Computed values

compound  symmetry  functional  result
Ta₂W₃Ti₂  R3̄m, no. 166  SCAN+rVV10  E_f -0.01 eV/atom
Ti₄SnN₂Se  P6̄m2, no. 187  r2SCAN  intensity reflection coefficient at 450 nm 46 %; intensity reflection coefficient at 550 nm 47 %; intensity reflection coefficient at 633 nm 53 %; intensity reflection coefficient at 650 nm 53 %